First-principles data

We ran r2SCAN on CoKP [P4/nmm] and found that its total magnetic moment is 0.00 μB/formula unit. When ZnMnAs [P2_1/m] is calculated with r2SCAN, the total spin moment is 0.00 μB/formula unit. We ran r2SCAN on MnCa2As2 [P4_2/mcm] and found that its total spin moment is 0.00 μB per formula unit. We ran r²SCAN+rVV10 on RhW3P2 [Pmmn] and found that its total magnetic moment is 0.00 μB/formula unit. When Al3NiAc4O12 [I4/mmm] is calculated with r²SCAN+U, the net moment is 0.00 μB/formula unit. When NiGe3 [P-3m1] is calculated with r2SCAN, the total spin moment is 0.00 μB/formula unit. When SnMn6Nb2Ti3 [P-3m1] is calculated with r2SCAN, the net moment per formula unit is 0.00 μB. When Y-123 (yttrium barium cuprate) is calculated with r²SCAN+D4 (remark: in its own antiferromagnetic order), the total spin moment per formula unit is 0.00 μB.